[LAK] fluorite-type PtAl2: unit cell volume (12 atoms) = 207.5 Å³, volume per atom = 17.29 Å³
[r²SCAN+rVV10] monoclinic Hf2ReS3Se3 (space group Cm): unit cell volume = 392.5 Å³, number of atoms in the cell = 18, volume per atom = 21.81 Å³
[DFT-r2SCAN] orthorhombic Zr4SiC2 (space group Cmcm): unit cell volume = 453.3 Å³, number of formula units Z = 4
[r²SCAN+rVV10] orthorhombic Tl2TiO5 (space group Pnma): unit cell volume (Z = 4) = 424.3 Å³
[DFT-PBEsol] monoclinic In2SbGaAlAs5 (space group Cm): unit cell volume = 527.4 Å³, number of formula units Z = 2
[PET-MAD-S 1.6+D3(BJ) (machine-learned potential)] cubic Li2CuSb (space group F-43m): unit cell volume = 239.4 Å³, number of formula units Z = 4
[PBE+D3(BJ)] SnHfS4 (space group P3m1): unit cell volume = 266.7 Å³, number of formula units Z = 2
[PET-OMat-S (machine-learned potential)] orthorhombic MoNi3 (space group Pmmm): unit cell volume = 47.67 Å³, number of atoms in the cell = 4, volume per atom = 11.92 Å³
[rVV10] InAs (space group P4/nmm): unit cell volume = 102.8 Å³, number of formula units Z = 2, volume per atom = 25.71 Å³
[DFT-HSE06] tetragonal CuGa3 (space group P4_2/mnm): unit cell volume (Z = 4) = 285.6 Å³
[DFT-PBEsol] isoferroplatinum (Pt3Fe): unit cell volume (Z = 1) = 57.46 Å³, volume per atom = 14.36 Å³
[PET-OMAD-S (machine-learned potential)] rhombohedral Hf3Ti4N7 (space group R-3m): unit cell volume (hexagonal axes, Z = 3) = 428.1 Å³